Simulation summary

Within r2SCAN+SOC, InGaAl₅As₇ in R3m, rhombohedral is found to have a hole eff. mass (directional harmonic avg.) of 0.275 m₀.